DFT results

Within r2SCAN, the MgMo$_2$Si$_2$ (110) surface (P4/mbm, no. 127) (outermost layer a half-occupied layer of Mg, subsurface Mo) is found to have a directionally averaged tensile surface stress of 1.4 N/m.
Within r²SCAN+rVV10, α-GeTe (R3m) is found to have a mean on-site interatomic force constant (IFC) for Ge of 62 N/m and a mean on-site interatomic force constant (IFC) for Te of 79 N/m.
Zr$_6$Ga$_2$C (P2$_1$/c, no. 14) was studied in PBEsol, where its magnetization M equals 0.00 Bohr magnetons per atom.
Within r²SCAN with HSE06 band edges, the Ti vacancy (V$_\text{Ti}$) in Ti$_3$GeO$_8$ (C222, no. 21) (Wyckoff position 4k (0.25, 0.25, 0.75), at the defect's most favourable chemical potential limit) is found to have a formation energy at the VBM for charge state +4 of 2.73 eV, a formation energy at the VBM for charge state +1 of 4.80 eV, a formation energy at the VBM for charge state 0 of 5.97 eV, a formation energy at the VBM for charge state -1 of 7.87 eV, a formation energy at the VBM for charge state -2 of 10.29 eV and a formation energy at the VBM for charge state -3 of 11.67 eV.
Within r²SCAN+rVV10, I-42d AgGaS2(101) on Ia-3 Pr2O3(100) is found to have a work of separation of 0.99 J/m^2, a shortest nearest-neighbour distance across the interface of 1.80 Å and an interface dipole potential step ΔV of 2.02 eV.
The (101) surface of SnGe2 (I41/amd) (8.2 Å film, hydrogen-capped) was studied in r²SCAN+SOC, where its calculated E$_{gap}$ equals 0.45 eV.
Within HSE06, C2/c ferrous metasilicate clinopyroxene is found to have a calculated min. direct gap of 3.18 eV.
Within HSE06+SOC, conduction electrons in Li$_2$TaO$_3$ (C2/m, no. 12) is found to have an absolute Seebeck coefficient S(T = 900 K) at doping level N = 1e+18 cm⁻³ of -751 μV/K, an absolute Seebeck coefficient S(T = 900 K) at doping level N = 1e+19 cm⁻³ of -559 μV/K, an absolute Seebeck coefficient S(T = 900 K) at doping level N = 1e+20 cm⁻³ of -361 μV/K and an absolute Seebeck coefficient S(T = 900 K) at doping level N = 1e+21 cm⁻³ of -166 μV/K.